[SevenNet-0 (machine-learned potential)] ordered W0.5Mo0.5N (P3m1): cell volume = 165.3 Å³, number of atoms in the cell = 16
[GGA-PBEsol] TaAu2Cu (P4/mmm): cell volume = 62.36 Å³, number of atoms in the cell = 4
[r2SCAN+rVV10] CsNaTe (P4/nmm): cell volume (6 atoms) = 237.1 Å³
[MS-PBEl] Be2CdZnSe4 (R3m): cell volume (hexagonal axes, 24 atoms) = 518.3 Å³
[MACE-MPA-0 (machine-learned potential)] CoCu2AuIn2 (P-4m2): cell volume = 101.3 Å³, number of atoms in the cell = 6, volume per atom = 16.89 Å³
[r²SCAN] Ta3MoCo2 (Fmm2): cell volume (24 atoms) = 358.3 Å³
[LDA] MgScIrPb (F-43m): cell volume = 282.3 Å³, number of formula units Z = 4
[vdW-DF3-opt2] Sn2S2SeTe (P3m1): cell volume (6 atoms) = 154.5 Å³
[r²SCAN] CaAg2SbS4 (I-4m2): cell volume = 335.5 Å³, number of atoms in the cell = 16, volume per atom = 20.97 Å³
[GGA-PBEsol] TaPtSi (F-43m): cell volume = 210.3 Å³, number of formula units Z = 4, volume per atom = 17.53 Å³
[r2SCAN+rVV10] Sc2SbO2 (I4/mmm): cell volume = 163.5 Å³, number of atoms in the cell = 10
[HSE] carborundum (SiC) (Pm-3n): cell volume = 150.5 Å³, number of atoms in the cell = 12